{"compound": "NiRu2Ga3", "space_group": "Cmmm, no. 65", "method": "r²SCAN", "nearest neighbours (Ru–Ga) [Å]": 2.51, "nearest neighbours (Ni–Ga) [Å]": 2.56}
{"compound": "BaSn2P2", "space_group": "P4_2mc, no. 105", "method": "r2SCAN+rVV10", "nearest neighbours (Sn–P) [Å]": 2.51, "nearest neighbours (Ba–P) [Å]": 3.41}
{"compound": "CsCuBrCl", "space_group": "Cmcm, no. 63", "method": "r2SCAN+rVV10", "nearest neighbours (Cu–Cl) [Å]": 2.35, "nearest neighbours (Cu–Br) [Å]": 2.45, "nearest neighbours (Cs–Cl) [Å]": 3.42}
{"compound": "KScO2", "space_group": "R-3m, no. 166", "method": "r²SCAN", "nearest neighbours (Sc–O) [Å]": 2.15, "nearest neighbours (K–O) [Å]": 2.70}